monoclinic VPb₂Cl₆ in C2/m, #12 by LDA+U → hole mass (harmonic mean over directions) 1.872 m_e, largest spin moment on one atom 2.674 μB